DFT results

Ca₂ScSbO₆ (No. 14) was studied in DFT-HSE06, where its computed smallest valence-to-conduction band separation at the same k-point equals 5.98 eV. Within DFT-r2SCAN, Rb₂TiSi₆O₁₅ (No. 9) (remark: signs depend on the cell's orientation) is found to have a second-order NLO tensor element d31 of -0.22 pm/V, a second-order NLO tensor element d11 of 0.20 pm/V, a second-order NLO tensor element d13 of 0.14 pm/V, a second-order NLO tensor element d32 of -0.09 pm/V, a second-order NLO tensor element d33 of -0.05 pm/V and a second-order NLO tensor element d12 of -0.03 pm/V.